{"formula": "Ti3Te4", "sg": "R-3m, rhombohedral", "xc": "r2SCAN+rVV10", "remark": "other calculations of this phase find no net moment", "M_tot per f.u. [μB]": 3.91}
{"formula": "Sr2MgO2(SO4)", "sg": "Pca21, orthorhombic", "xc": "r2SCAN", "M_tot per f.u. [μB]": 0.00}
{"formula": "C-type Pu2O3", "xc": "r2SCAN", "M_tot per f.u. [μB]": 10.0}
{"formula": "Nb2Pt3", "sg": "I4/mmm, tetragonal", "xc": "r2SCAN", "M_tot per f.u. [μB]": 0.00}
{"formula": "AlBAs2", "sg": "I-42d, tetragonal", "xc": "r2SCAN", "M_tot per f.u. [μB]": 0.00}
{"formula": "Mn4GeAs", "sg": "P4mm, tetragonal", "xc": "r2SCAN", "M_tot per f.u. [μB]": 0.00}
{"formula": "Rb2SiI6", "sg": "P63mc, hexagonal", "xc": "r2SCAN+rVV10", "M_tot per f.u. [μB]": 0.00}
{"formula": "SrCo2NbN3", "sg": "P4/nmm", "xc": "r2SCAN", "remark": "the magnetic order is undecided", "M_tot per f.u. [μB]": 2.0}